r2SCAN gives Y2MgPd2 [P4/mbm] a ħω_p (intraband, unscreened) of 3.89 eV, a smallest principal Drude plasma energy ħω_p of 3.25 eV, a lowest plasmon frequency of 10.86 eV, a −Re(ε)/Im(ε) at a wavelength of 633 nm of 0.44, a solar absorptance αs (opaque) of 37 % and a visible transmittance T_vis at a film thickness of 10 nm of 35 %.

r²SCAN with HSE06 band edges gives Te vacancy in La2Cu2O2TeS [P4mm] an E(2+/0) - E_VBM of 0.43 eV and an E_CBM - E(2+/0) of 1.87 eV.

r²SCAN+U gives CoAs2O4 [P42/m] a F_vib(50 K) of 63 meV atom⁻¹, a F_vib(100 K) of 61 meV atom⁻¹, a F_vib(200 K) of 50 meV atom⁻¹, a F_vib(298 K) of 32 meV atom⁻¹, a F_vib(600 K) of -61 meV atom⁻¹ and a F_vib(1000 K) of -240 meV atom⁻¹.

r²SCAN+rVV10 gives monoclinic C₂H₉N₄O₄P [Cc, monoclinic] a density of states effective mass for electrons of 13 m0, a NC (300 K) of 1.2e+21 per cm³, a splitting between the lowest and second-lowest conduction bands of 0.00 eV, a mh* of 8.5 m0, a density of states effective mass of holes of 11 m0 and an effective density of states in the valence band at 300 K of 8.7e+20 per cm³.

r²SCAN+rVV10 with HSE06 band edges gives the lithium vacancy in monoclinic Li₂HPO₃·H₂O [P2₁/c, monoclinic] (position 4e, fractional coordinates 0.31, 0.16, 0.44, with the crystal's decomposition phases as atomic reservoirs) (remark: further charges may be stable) an energy of defect formation with the Fermi level at the gap centre of 0.66 eV.

HSE06 predicts that Rb2InGaTe4 [I-42m] has a calculated band gap Eg of 1.7 eV.

r2SCAN gives cubic CoSnSb (cobalt tin antimonide) [F4̄3m, cubic] a Sb 5s electron count per atom (filled states) of 1.6, a centroid of the occupied Sb 5s PDOS (EF = 0) of -10.17 eV, a Sb 5p electron count per atom (filled states) of 3.3 and a centroid of the occupied Sb 5p PDOS (EF = 0) of -4.40 eV.

r2SCAN gives hexagonal La₃IrPt₂Sn₃ intermetallic [P6̄2m, hexagonal] a partial DOS of La 5d states at EF per eV and La atom of 0.35, a partial DOS of La 4f states at EF per eV and La atom of 0.052, a partial DOS of Ir 5d states at EF per eV and Ir atom of 0.20, a partial DOS of Pt 5d states at EF per eV and Pt atom of 0.13, a partial DOS of Sn 5s states at EF per eV and Sn atom of 0.009 and a partial DOS of Sn 5p states at EF per eV and Sn atom of 0.25.

HSE06 predicts that rhombohedral HgInPSe [R3m, rhombohedral] has a calculated band gap Eg of 0.6 eV.

r2SCAN gives orthorhombic GeS₂Sr [Pmc2₁, orthorhombic] (at T = 300 K) a cubic force at classical thermal amplitudes (% of harmonic) of 20, a 4ph percentage of the scattering rate of heat-carrying modes of 6 and a percentage contribution of tunneling to thermal conductivity of 6.

r2SCAN gives a (100)-oriented surface of orthorhombic Tb₃InS₆ (terbium indium sulfide) [Pnnm, orthorhombic] (terminated by S over a half-occupied layer of Tb, TbS and 2 S) (remark: 4f levels left out) a directionally averaged tensile surface stress of 0.0 N/m.

r2SCAN predicts that rhombohedral H₆InO₆Rb₃ [R3̄c, rhombohedral] has a Vzz(H) of 4.62 ×10²¹ V/m², an EFG asymmetry parameter η at the H site of 0.02, a magnitude of the H quadrupole coupling constant of 0.319 MHz and a highest NQR transition frequency for H of 0.241 MHz.

r2SCAN gives hexagonal SrCa₂Al₆ intermetallic [P6/mmm, hexagonal] a Drude plasma energy ħΩ_p of 5.11 eV, a root mean square (RMS) electron velocity on the Fermi surface of 7.30 ×10⁵ m/s, a ρ·λ of 14.4 ×10⁻¹⁶ Ω m², an ωp,min of 4.17 eV, a largest principal plasma frequency of 6.60 eV and a ρλ along the most favorable axis of 9.19 ×10⁻¹⁶ Ω m².

r²SCAN with HSE06 band edges predicts that hydrogen in an interstitial position in Gd2S3-type yttrium sesquioxide (growth conditions giving the lowest defect formation energy) has an energy of defect formation with the Fermi level at the gap centre of 0.41 eV.

r²SCAN+U and HSE06 predicts that monoclinic MgV₄O₈ (magnesium vanadium oxide) [Pm, monoclinic] (remark: signs depend on the cell's orientation) has a piezoelectric constant d11 of 0.5 pC/N, a piezoelectric constant d12 of -2.3 pC/N, a piezoelectric constant d13 of 1.7 pC/N, a piezoelectric constant d15 of -1.4 pC/N, a piezoelectric constant d24 of -2.3 pC/N and a piezoelectric constant d26 of -13.8 pC/N.

PBEsol predicts that cubic IrPd₇ intermetallic [Fm3̄m, cubic] has a bulk modulus of 228 GPa.